Computed values

* NiAlPt (P3m1): PBEsol volume of the conventional unit cell (6 atoms) 79.21 Å³
* WO3 (Pm-3m): PBEsol volume of the unit cell (Z = 1) 54.85 Å³, volume per atom 13.71 Å³
* WLuO4 (I41/a): PBEsol volume of the conventional unit cell (Z = 4) 282.3 Å³, volume per atom 11.76 Å³
* Lu2YLa3O9 (P3m1): HSE06 unit cell volume 220.3 Å³, number of atoms in the cell 15
* Ga5AgCa2 (Cmcm): PET-MAD-S 1.6 (machine-learned potential) volume of the conventional unit cell (32 atoms) 658.8 Å³
* TiPt2O6 (Pnnm): r2SCAN+U conventional cell volume 192.1 Å³, number of atoms in the cell 18, volume per atom 10.67 Å³
* Cs4RbK3H8 (R-3m): r2SCAN+rVV10 unit cell volume (hexagonal axes, 48 atoms) 1293 Å³, volume per atom 26.93 Å³
* InPd4As3 (Imm2): r²SCAN unit-cell volume (Z = 2) 284.5 Å³
* Bi3Sc2Sb3S12 (R3): SOGGA cell volume V (hexagonal axes, Z = 3) 1492 Å³, volume per atom 24.86 Å³
* ZnHg2Te3 (I212121): Stillinger-Weber (force field) volume of the conventional unit cell (24 atoms) 718.9 Å³
* TiZr2HfO8 (Cm): PBEsol cell volume 321.5 Å³, number of formula units Z 2
* VAlNaF6 (Imma): r²SCAN cell volume 502.6 Å³, number of formula units Z 4
* AlAgCu4Co2 (Pmm2): r²SCAN conventional cell volume (8 atoms) 100.1 Å³
* Ti9C6Sb2Cl4 (C2/m): r²SCAN unit cell volume 608.2 Å³, number of formula units Z 2, volume per atom 14.48 Å³
* Zn2NaGe2 (I4/mmm): PBE+D3(BJ) conventional cell volume 190.1 Å³, number of formula units Z 2, volume per atom 19.01 Å³
* BiInCu6 (Pmm2): PET-MAD-S 1.6 (machine-learned potential) unit-cell volume 119.1 Å³, number of atoms in the cell 8
* delafossite InCuO2 (R-3m): PBEsol volume of the unit cell (hexagonal axes) 164.2 Å³, number of formula units Z 3, volume per atom 13.69 Å³
* ZrTa2TiSi4 (Pmm2): PBE unit cell volume (8 atoms) 129.6 Å³
* AgSb (P21/m): HSE06 cell volume V (Z = 2) 89.64 Å³
* Ta8N9 (P63/mcm): r²SCAN unit cell volume (34 atoms) 370.6 Å³, volume per atom 10.90 Å³
* SnCdO3 (Pnma): HSE06 unit cell volume (20 atoms) 241.4 Å³
* AlScO3 (C2/m): r²SCAN unit cell volume (20 atoms) 225.3 Å³, volume per atom 11.26 Å³
* Zn2SSe (Ima2): PET-OMAD-S (machine-learned potential) volume of the unit cell 663.9 Å³, number of atoms in the cell 32
* Cu8Y3PrP8 (I4mm): PBEsol conventional cell volume 611.6 Å³, number of atoms in the cell 40, volume per atom 15.29 Å³
* NaNCO (R3m): LAK unit cell volume (hexagonal axes, 12 atoms) 158.9 Å³
* CdI2-type VBr2: r²SCAN unit cell volume (Z = 1) 80.22 Å³, volume per atom 26.74 Å³
* AgLaSrS3 (C2/m): r²SCAN unit cell volume (24 atoms) 604.1 Å³
* ZnSm2BaO5 (Pnma): revPBE cell volume (36 atoms) 550.4 Å³, volume per atom 15.29 Å³
* MoNaRbF6 (P-31c): r2SCAN+U conventional cell volume (Z = 2) 335.9 Å³
* Ca3TlO (Pm-3m): r²SCAN conventional cell volume (Z = 1) 113.9 Å³, volume per atom 22.78 Å³
* ZrNiF7 (Cc): r2SCAN+U+rVV10 volume of the conventional unit cell 440.6 Å³, number of formula units Z 4
* PdLi2H3 (Cmcm): r²SCAN unit cell volume (Z = 4) 193.0 Å³